DFT results

Compound; Symmetry; Functional; States at the Fermi level [per eV per atom]
Ce2PdIn8; P4/mmm; r2SCAN; 0.49
Mg12RhCu6; No. 204; r2SCAN; 0.25
TaRh2Zn; I4/mmm; r2SCAN; 0.68
Ba2Sr6Ca3; No. 71; r2SCAN; 0.90
ScNb2Pd9; I4/mmm; r2SCAN; 0.33
HfRhIn5; No. 123; r2SCAN; 0.35
3R-NbSe2; R3m; r2SCAN+rVV10; 0.36
La3CuGa2; No. 62; r2SCAN; 0.58
Sc5ZrGa6; No. 65; r2SCAN; 0.52
RhIr2Pd; No. 166; r2SCAN; 1.24
Ta2CuGa3; No. 194; r2SCAN; 0.17
ScCo2IrB; P4/mmm; r2SCAN; 0.32
Nb6MnFe; No. 139; r2SCAN; 0.90
BaY4Al5; No. 123; r2SCAN; 0.45
Mg3NbPt4; No. 123; r2SCAN; 0.36
PtTe5; No. 12; r2SCAN+rVV10; 0.31
ScPd6Zn; No. 123; r2SCAN; 0.77
AgPt2Te3; P-3m1; r2SCAN; 0.15
YIrB4; Pbam; r2SCAN; 0.18
BaPt4In; No. 216; r2SCAN; 0.30
NiGaSb; No. 216; r2SCAN; 0.34
Hf3Pd4P4; No. 6; r2SCAN; 0.089
Pd5AlSn; No. 123; r2SCAN; 0.28
CuRu2O6; No. 136; r2SCAN+U; 0.32